Calculated properties

Task: estimate the DFT (PBEsol) result for orthorhombic Cd2ZnS2Se (Imm2, #44).
Answer: conventional cell volume (12 atoms) 286.7 Å³

Q: What does MACE-MPA-0 (machine-learned potential) give for monoclinic GaScO3 (Cm, #8)?
A: The conventional cell volume is 242.7 Å³ and the number of atoms in the cell is 20.

Q: What does r²SCAN+rVV10 give for cubic Ba2ZrTiSe6 (Fm-3m, #225)?
A: The conventional cell volume is 1083 Å³ and the number of formula units Z is 4.

Q: What does MACE-MPA-0 (machine-learned potential) give for rhombohedral SbAlO3 (R3m, #160)?
A: The conventional cell volume (hexagonal axes, 15 atoms) is 181.5 Å³ and the volume per atom is 12.10 Å³.

Q: What does DFT (PBEsol) give for orthorhombic ordered Ga0.5Al0.5P (Pmm2, #25)?
A: The conventional cell volume is 81.16 Å³ and the number of atoms in the cell is 4.

Task: estimate the DFT (r2SCAN) result for monoclinic AlVTe2O8 (P21/c, #14).
Answer: conventional cell volume 627.4 Å³, number of atoms in the cell 48 and volume per atom 13.07 Å³

Q: What does DFT (PBEsol) give for tetragonal TaAg (P4/nmm, #129)?
A: The conventional cell volume is 69.03 Å³ and the number of atoms in the cell is 4.

Task: estimate the DFT (r2SCAN) result for tetragonal YScNb2Ge2 (P4mm, #99).
Answer: conventional cell volume (Z = 1) 120.9 Å³ and volume per atom 20.16 Å³

Q: What does DFT (r2SCAN) give for CaV2O6 (Fm-3m)?
A: The conventional cell volume is 406.6 Å³ and the number of atoms in the cell is 36.

Q: What does DFT (r2SCAN) give for SrLa3Cr2Ru2O12 (Pmc21)?
A: The conventional cell volume (Z = 2) is 482.0 Å³.

Q: What does r²SCAN+U+rVV10 give for monoclinic CaFe2Br8 (C2/m, #12)?
A: The conventional cell volume is 713.7 Å³, the number of atoms in the cell is 22 and the volume per atom is 32.44 Å³.

Q: What does DFT (PBEsol) give for Sc3NiPtCu3 (P-62c)?
A: The conventional cell volume (16 atoms) is 256.5 Å³ and the volume per atom is 16.03 Å³.

Task: estimate the hybrid DFT (HSE06) result for orthorhombic MgCd2Hg2Te5 (Imm2, #44).
Answer: conventional cell volume 700.2 Å³, number of formula units Z 2 and volume per atom 35.01 Å³

Task: estimate the SevenNet-0 (machine-learned potential) result for tetragonal Sr2CuO2ClI (I4mm, #107).
Answer: conventional cell volume (Z = 2) 301.9 Å³

Q: What does r²SCAN+U give for orthorhombic Zn4TiO5 (Pmn21, #31)?
A: The conventional cell volume (Z = 8) is 922.4 Å³.

Q: What does DFT (r2SCAN) give for monoclinic HgMgZnS2Se (Pm, #6)?
A: The conventional cell volume is 284.7 Å³, the number of formula units Z is 2 and the volume per atom is 23.72 Å³.

Task: estimate the r²SCAN+SOC result for tetragonal Hf5Zn4Al (P4/mmm, #123).
Answer: conventional cell volume 178.0 Å³ and number of atoms in the cell 10

Task: estimate the DFT (PBEsol) result for monoclinic Ge3CSi6 (Cm, #8).
Answer: conventional cell volume 374.3 Å³ and number of formula units Z 2

Task: estimate the DFT (r2SCAN) result for monoclinic Sr2LuPaO6 (P21/c, #14).
Answer: conventional cell volume (Z = 2) 304.8 Å³ and volume per atom 15.24 Å³

Q: What does PBE+D3(BJ) give for hexagonal ordered InSe0.5S0.5 (P63mc, #186)?
A: The conventional cell volume is 222.2 Å³ and the number of atoms in the cell is 8.

Task: estimate the SevenNet-0 (machine-learned potential) result for cubic Ta2WCo (Fm-3m, #225).
Answer: conventional cell volume 251.8 Å³ and number of atoms in the cell 16

Q: What does r²SCAN+rVV10 give for triclinic Sr3WTe5 (P-1, #2)?
A: The conventional cell volume is 1206 Å³ and the number of atoms in the cell is 36.

Task: estimate the hybrid DFT (HSE06) result for PbCl2-type cadmium difluoride.
Answer: conventional cell volume 149.0 Å³ and number of atoms in the cell 12

Q: What does DFT (PBE) give for Li3NbS4 (P-43m)?
A: The conventional cell volume (Z = 1) is 222.3 Å³.

Task: estimate the vdW-DF3-opt2 result for monoclinic Ca3MgO12 (C2, #5).
Answer: conventional cell volume 363.3 Å³ and number of atoms in the cell 32

Task: estimate the hybrid DFT (HSE06) result for orthorhombic Ba2Zn4BiP3 (C222, #21).
Answer: conventional cell volume (Z = 2) 452.5 Å³

Task: estimate the DFT (PBE) result for layered LiRhO2 (R-3m).
Answer: conventional cell volume (hexagonal axes, 12 atoms) 116.2 Å³ and volume per atom 9.683 Å³

Q: What does PET-MAD-S 1.6 (machine-learned potential) give for rhombohedral Ag2I3 (R-3c, #167)?
A: The conventional cell volume (hexagonal axes, 30 atoms) is 969.8 Å³.

Task: estimate the hybrid DFT (HSE06) result for orthorhombic Pd3PtCu2Al2 (Fmm2, #42).
Answer: conventional cell volume 438.7 Å³ and number of formula units Z 4

Task: estimate the WC result for tetragonal Mn2Zn2N (P4/mmm, #123).
Answer: conventional cell volume (5 atoms) 61.02 Å³

Q: What does DFT (PBEsol) give for trigonal K3NaTe2O8 (P-3m1, #164)?
A: The conventional cell volume (14 atoms) is 244.6 Å³.

Task: estimate the DFT (r2SCAN) result for hexagonal Hf4GaSnN2 (P-6m2, #187).
Answer: conventional cell volume 127.8 Å³ and number of atoms in the cell 8